With PBEsol, we obtain for hexagonal SrPtAg4 (P-6m2) a unit cell volume of 120.5 Å³ and a number of atoms in the cell of 6.
Calculations on triclinic Hf2Zr4Ga3O3 (P1) with r2SCAN yield a cell volume (12 atoms) of 188.3 Å³.
Calculations on LuRh2B2 (Fddd) with r2SCAN yield a cell volume of 557.2 Å³ and a number of formula units Z of 8.
Calculations on monoclinic Pt4Au (C2/m) with EAM (force field) yield a cell volume V of 155.1 Å³, a number of formula units Z of 2 and a volume per atom of 15.51 Å³.
Calculations on tetragonal BaSrZr2O6 (P4/mmm) with LDA yield a unit-cell volume of 141.0 Å³, a number of formula units Z of 1 and a volume per atom of 14.10 Å³.
Calculations on tetragonal Ge2TiZrO6 (P4/mmm) with r2SCAN yield a volume of the conventional unit cell of 126.7 Å³ and a number of formula units Z of 1.
Calculations on tetragonal SrMo2Si2C (P4/mmm) with r2SCAN yield a unit cell volume (Z = 1) of 99.30 Å³.
With SevenNet-l3i5 (machine-learned potential), we obtain for trigonal CuZnO2 (P3m1) a unit-cell volume (Z = 2) of 96.74 Å³.
Calculations on orthorhombic Ca8In2Bi (Immm) with r2SCAN yield a unit cell volume (Z = 2) of 728.2 Å³.
Calculations on orthorhombic AgCuFeAlTe4 (Pmm2) with r2SCAN+rVV10 yield a cell volume V of 224.2 Å³ and a number of atoms in the cell of 8.
Calculations on monoclinic SrYO (C2/m) with r2SCAN+rVV10 yield a cell volume V of 777.6 Å³ and a number of formula units Z of 8.
With r2SCAN-L, we obtain for orthorhombic Y3AlSe2 (Immm) a conventional cell volume of 299.3 Å³ and a number of formula units Z of 2.
With BEEF-vdW, we obtain for monoclinic Pd7Cu2 (C2/m) a unit-cell volume of 271.3 Å³ and a number of formula units Z of 2.
Calculations on Co2TiTa2Te4 (P-3m1) with r2SCAN+rVV10 yield a unit cell volume (Z = 1) of 216.9 Å³.
Calculations on Na2PdS2 (Cmc21) with HSEsol yield a cell volume of 390.8 Å³ and a number of formula units Z of 4.
Calculations on tetragonal SrAuAl6 (P4/mmm) with HSE06 yield a unit-cell volume of 163.3 Å³, a number of formula units Z of 1 and a volume per atom of 20.41 Å³.
Calculations on zinc-blende GaAs with vdW-DF-C09 yield a conventional cell volume of 187.1 Å³ and a number of atoms in the cell of 8.
Calculations on CuSe2 (Pa-3) with PBEsol yield a volume of the unit cell of 221.3 Å³ and a number of formula units Z of 4.
Calculations on Kr (Im-3m) with HSE06+D3 (remark: doubtful: two programs disagree under rVV10) yield a unit cell volume (2 atoms) of 111.1 Å³.
With HSE06, we obtain for Sc9Al3SO2 (P-3m1) a unit cell volume (Z = 1) of 272.0 Å³.
With r2SCAN, we obtain for rhombohedral InAlO3 (R3c) a volume of the conventional unit cell (hexagonal axes) of 305.2 Å³, a number of atoms in the cell of 30 and a volume per atom of 10.17 Å³.
Calculations on orthorhombic BaSi6N8O (Imm2) with r2SCAN+rVV10+SOC yield a unit cell volume (32 atoms) of 379.8 Å³.
Calculations on trigonal TaNbCN (P3m1) with PBEsol yield a unit cell volume of 53.32 Å³ and a number of atoms in the cell of 4.
Calculations on trigonal AlGa2N2P (P3m1) with r2SCAN yield a unit cell volume of 82.11 Å³ and a number of atoms in the cell of 6.
With r2SCAN+rVV10, we obtain for K2ZnSi5S12 (P1) a volume of the conventional unit cell of 447.0 Å³, a number of formula units Z of 1 and a volume per atom of 22.35 Å³.
With r2SCAN, we obtain for Zr3Ir (Pm-3n) a unit cell volume of 157.8 Å³ and a number of atoms in the cell of 8.
Calculations on rhombohedral H3PO (R3m) with r2SCAN+D4 yield a cell volume V (hexagonal axes) of 170.7 Å³, a number of formula units Z of 3 and a volume per atom of 11.38 Å³.
Calculations on Sc7Ta2N7 (P4/nmm) with r2SCAN yield a unit-cell volume (Z = 2) of 394.6 Å³.
With PBEsol+SOC, we obtain for hexagonal TiRhGe (P6_3/mmc) a volume of the conventional unit cell of 86.45 Å³ and a number of atoms in the cell of 6.
With CHGNet 0.3.0 (machine-learned potential), we obtain for Ti (P6/mmm) a cell volume V (3 atoms) of 52.14 Å³ and a volume per atom of 17.38 Å³.
Calculations on cubic TiIrRhCu (F-43m) with rMS-RPBEl yield a cell volume V (16 atoms) of 219.1 Å³.
Calculations on triclinic Cs2SnGeS4 (P-1) with r2SCAN+rVV10 yield a volume of the conventional unit cell (32 atoms) of 1070 Å³ and a volume per atom of 33.45 Å³.